When Pd₃Cu₅Co (Imm2, No. 44) is calculated with PBEsol, the cell volume V is 224.2 Å³ and the number of atoms in the cell is 18.
We ran PET-MAD-S 1.6 (machine-learned potential) on lead telluride (P6₃/mmc, No. 194) and found that its volume of the unit cell (4 atoms) is 141.8 Å³.
We ran r2SCAN+rVV10 on Ta₄NiTe₄ (Ibam, No. 72) and found that its conventional cell volume is 930.6 Å³ and its number of formula units Z is 4.
We ran r²SCAN on Al₂AcN₃ (Cmc2₁, No. 36) and found that its volume of the unit cell is 326.6 Å³ and its number of atoms in the cell is 24.
When Ga2AlSb3 (I-4m2) is calculated with PBE, the unit cell volume is 361.3 Å³ and the number of formula units Z is 2.
When Ti5CuNi2 (I4/mmm) is calculated with PBEsol, the volume of the unit cell is 223.0 Å³ and the number of atoms in the cell is 16.
We ran MACE-MPA-0 (machine-learned potential) on GaCo₂Y₂ (Cmmm, No. 65) and found that its unit cell volume (Z = 2) is 193.8 Å³.
We ran r2SCAN+rVV10 on PbHg₄Mg₈Sr₅As₁₂ (C2/m, No. 12) and found that its unit-cell volume is 1493 Å³ and its number of atoms in the cell is 60.
We ran r²SCAN on InAuPd₁₄ (Amm2, No. 38) and found that its conventional cell volume is 492.2 Å³ and its number of atoms in the cell is 32.
We ran r2SCAN+rVV10 on GaRh₂Fe₃ (P3̄m1, No. 164) and found that its volume of the unit cell (6 atoms) is 76.80 Å³.
We ran r²SCAN on In₃VHf₄ (P4/mmm, No. 123) and found that its volume of the unit cell (Z = 1) is 166.4 Å³.
We ran LDA on Bi₂Ti (Fddd, No. 70) and found that its conventional cell volume (Z = 16) is 1107 Å³.
We ran rigid-ion Morse (force field) on SnZrO₄ (I4̄m2, No. 119) and found that its cell volume (12 atoms) is 165.3 Å³.
We ran HSE06 on TiScSr₂O₆ (Fm3̄m, No. 225) and found that its unit cell volume (40 atoms) is 510.2 Å³.
When Hg₃Cs₄Cl₁₀ (I4/mmm, No. 139) is calculated with r2SCAN+rVV10, the cell volume V is 1058 Å³ and the number of formula units Z is 2.
We ran r2SCANh on Sc₇AuBi₈Sr₁₆O₄₈ (P1̄, No. 2) and found that its unit cell volume (Z = 1) is 1101 Å³.